Calculated properties

FeVNb2 in No. 123 / DFT-PBEsol / cell volume: 57.46 Å³ / number of atoms in the cell: 4
SnAu2Sb in No. 166 / MACE-MPA-0 (machine-learned potential) / cell volume (hexagonal axes): 287.7 Å³ / number of formula units Z: 3 / volume per atom: 23.98 Å³